DFT results

- Si: the Si(001) surface with 1 C and 2 O added, structure 87b60c: PBEsol energy from the start 0.68 eV